{"compound": "B2C2Ca", "space_group": "I4/mcm", "system": "B-on-C antisite defect", "method": "r2SCAN with HSE06 band edges", "remark": "further charges may be stable", "relaxation energy (hole capture at charge -1) [eV]": 0.12, "emission width at 300 K (hole capture at charge -1) [eV]": 0.19}